F6 Mg1 Sn2 [#14], free holes | r2SCAN+SOC | peak thermoelectric power factor per relaxation time at 300 K: 17 ×10¹⁰ W/(m K² s) | peak thermoelectric power factor per relaxation time at 600 K: 22 ×10¹⁰ W/(m K² s) | peak thermoelectric power factor per relaxation time at 900 K: 20 ×10¹⁰ W/(m K² s)
Al2 Ba1 O8 Ti2 [#147], electron carriers | r2SCAN+SOC (remark: The electrons are so heavy that they may hop rather than move in bands, which the calculation assumes) | peak thermoelectric power factor per relaxation time at 300 K: 14 ×10¹⁰ W/(m K² s) | peak thermoelectric power factor per relaxation time at 600 K: 12 ×10¹⁰ W/(m K² s) | peak thermoelectric power factor per relaxation time at 900 K: 9.5 ×10¹⁰ W/(m K² s)
F7 K3 N2 O6 Sb2 [#12], free holes | HSE06+SOC (remark: The holes are so heavy that they may hop rather than move in bands, which the calculation assumes) | peak thermoelectric power factor per relaxation time at 300 K: 7.9 ×10¹⁰ W/(m K² s) | peak thermoelectric power factor per relaxation time at 600 K: 7.4 ×10¹⁰ W/(m K² s) | peak thermoelectric power factor per relaxation time at 900 K: 7.5 ×10¹⁰ W/(m K² s)
B2 barium sulphide, electron carriers | r2SCAN+SOC | peak thermoelectric power factor per relaxation time at 300 K: 7.4 ×10¹⁰ W/(m K² s) | peak thermoelectric power factor per relaxation time at 600 K: 20 ×10¹⁰ W/(m K² s) | peak thermoelectric power factor per relaxation time at 900 K: 38 ×10¹⁰ W/(m K² s)